Simulation summary

Crystal  Symmetry  Method  Cell volume per atom [Å3/atom]
Am1 O6 Pa1 Ra2  Fm-3m, #225  DFT-r2SCAN  18.2
Ba3Cu2P4  C2/m  DFT-r2SCAN  23.1